First-principles data

Task: estimate the r2SCAN+rVV10 result for thallium neodymium dysprosium sulfide (Tl3Nd2DyS6) (C2/m, monoclinic).
Answer: mean net atomic charge of Tl from Bader analysis 0.61 e, mean net atomic charge of Nd from Bader analysis 1.94 e, mean net atomic charge of Dy from Bader analysis 1.95 e and mean net atomic charge of S from Bader analysis -1.28 e

Task: estimate the r2SCAN+rVV10 result for C15H10O2 (P-1).
Answer: mean net atomic charge of C from Bader analysis 0.11 e, mean net atomic charge of H from Bader analysis 0.07 e and mean net atomic charge of O from Bader analysis -1.16 e

Task: estimate the r²SCAN result for BiP2S6Tl (P21, monoclinic).
Answer: mean net atomic charge of Tl from Bader analysis 0.70 e, mean net atomic charge of Bi from Bader analysis 1.43 e, mean net atomic charge of P from Bader analysis 1.36 e and mean net atomic charge of S from Bader analysis -0.81 e

Q: What does r²SCAN give for La6MgIn5 intermetallic (Cmmm, orthorhombic)?
A: The mean net atomic charge of La from Bader analysis is 1.15 e, the mean net atomic charge of Mg from Bader analysis is -0.05 e and the mean net atomic charge of In from Bader analysis is -1.36 e.

Task: estimate the r²SCAN result for Sr3Ag4Au2 intermetallic (C2/m, monoclinic).
Answer: mean net atomic charge of Sr from Bader analysis 1.42 e, mean net atomic charge of Ag from Bader analysis -0.55 e and mean net atomic charge of Au from Bader analysis -1.02 e

Task: estimate the r2SCAN+rVV10 result for Sr3In2As4 (Pnnm).
Answer: mean net atomic charge of Sr from Bader analysis 1.43 e, mean net atomic charge of In from Bader analysis 0.67 e and mean net atomic charge of As from Bader analysis -1.41 e

Q: What does r²SCAN give for CrPS (P213)?
A: The mean net atomic charge of Cr from Bader analysis is 1.23 e, the mean net atomic charge of P from Bader analysis is -0.33 e and the mean net atomic charge of S from Bader analysis is -0.90 e.

Task: estimate the r²SCAN result for ytterbium palladium fluoride (YbPdF4) (I4/mcm, tetragonal).
Answer: mean net atomic charge of Yb from Bader analysis 2.24 e, mean net atomic charge of Pd from Bader analysis 0.88 e and mean net atomic charge of F from Bader analysis -0.78 e

Task: estimate the r²SCAN result for Ba2Pd5Ge3 (Ibam).
Answer: mean net atomic charge of Ba from Bader analysis 1.29 e, mean net atomic charge of Pd from Bader analysis -0.56 e and mean net atomic charge of Ge from Bader analysis 0.07 e

Q: What does r²SCAN give for cesium neodymium tantalum oxide (CsNdTa2O7) (P4/mmm, tetragonal)?
A: The mean net atomic charge of Cs from Bader analysis is 0.90 e, the mean net atomic charge of Nd from Bader analysis is 2.26 e, the mean net atomic charge of Ta from Bader analysis is 2.98 e and the mean net atomic charge of O from Bader analysis is -1.30 e.

Q: What does r2SCAN+rVV10 give for potassium zirconium sulfide (K4ZrS4) (P-1, triclinic)?
A: The mean net atomic charge of K from Bader analysis is 0.82 e, the mean net atomic charge of Zr from Bader analysis is 2.05 e and the mean net atomic charge of S from Bader analysis is -1.33 e.

Q: What does r²SCAN give for Sc6P2S3 (C2/m)?
A: The mean net atomic charge of Sc from Bader analysis is 1.49 e, the mean net atomic charge of P from Bader analysis is -2.05 e and the mean net atomic charge of S from Bader analysis is -1.61 e.

Q: What does r2SCAN+rVV10 give for strontium magnesium gold antimonide (Sr2MgAu3Sb4) (P-4m2, tetragonal)?
A: The mean net atomic charge of Sr from Bader analysis is 1.47 e, the mean net atomic charge of Mg from Bader analysis is 1.57 e, the mean net atomic charge of Au from Bader analysis is -0.85 e and the mean net atomic charge of Sb from Bader analysis is -0.49 e.

Task: estimate the r²SCAN result for B6C3NbTh2 (P6/mmm, hexagonal).
Answer: mean net atomic charge of Th from Bader analysis 2.14 e, mean net atomic charge of Nb from Bader analysis 1.37 e, mean net atomic charge of B from Bader analysis 0.24 e and mean net atomic charge of C from Bader analysis -2.37 e

Task: estimate the r2SCAN+rVV10 result for rock-salt SeSn (Fm-3m, cubic).
Answer: mean net atomic charge of Sn from Bader analysis 0.91 e and mean net atomic charge of Se from Bader analysis -0.91 e

Q: What does r²SCAN give for ordered PdSn0.5Ge0.5 (Pmc21, orthorhombic)?
A: The mean net atomic charge of Pd from Bader analysis is -0.47 e, the mean net atomic charge of Sn from Bader analysis is 0.66 e and the mean net atomic charge of Ge from Bader analysis is 0.28 e.

Q: What does r²SCAN give for Pd4AgAu5 intermetallic (P4/mmm, tetragonal)?
A: The mean net atomic charge of Pd from Bader analysis is 0.10 e, the mean net atomic charge of Ag from Bader analysis is 0.28 e and the mean net atomic charge of Au from Bader analysis is -0.13 e.

Q: What does r²SCAN give for rubidium platinum oxide (Rb3Pt2O6) (R-3, rhombohedral)?
A: The mean net atomic charge of Rb from Bader analysis is 0.87 e, the mean net atomic charge of Pt from Bader analysis is 1.60 e and the mean net atomic charge of O from Bader analysis is -0.97 e.

Q: What does r²SCAN give for VMoCr2 intermetallic (Fm-3m, cubic)?
A: The mean net atomic charge of V from Bader analysis is 0.65 e, the mean net atomic charge of Mo from Bader analysis is -0.51 e and the mean net atomic charge of Cr from Bader analysis is -0.07 e.

Task: estimate the r²SCAN result for AsIrSb (P21/c, monoclinic).
Answer: mean net atomic charge of Ir from Bader analysis -0.56 e, mean net atomic charge of Sb from Bader analysis 0.61 e and mean net atomic charge of As from Bader analysis -0.04 e

Q: What does r2SCAN+rVV10 give for K3SrCd2Cl9 (P-3m1)?
A: The mean net atomic charge of K from Bader analysis is 0.91 e, the mean net atomic charge of Sr from Bader analysis is 1.61 e, the mean net atomic charge of Cd from Bader analysis is 1.24 e and the mean net atomic charge of Cl from Bader analysis is -0.76 e.

Q: What does r²SCAN give for Mg3CuAg2In3 intermetallic (P-62m, hexagonal)?
A: The mean net atomic charge of Mg from Bader analysis is 1.55 e, the mean net atomic charge of Cu from Bader analysis is -0.74 e, the mean net atomic charge of Ag from Bader analysis is -1.32 e and the mean net atomic charge of In from Bader analysis is -0.42 e.

Q: What does r2SCAN+rVV10 give for IrTe6Cl3 (R-3c)?
A: The mean net atomic charge of Ir from Bader analysis is -0.32 e, the mean net atomic charge of Te from Bader analysis is 0.35 e and the mean net atomic charge of Cl from Bader analysis is -0.59 e.

Task: estimate the r²SCAN result for CrFe2Pt intermetallic (I4/mmm, tetragonal).
Answer: mean net atomic charge of Cr from Bader analysis 0.80 e, mean net atomic charge of Fe from Bader analysis 0.30 e and mean net atomic charge of Pt from Bader analysis -1.40 e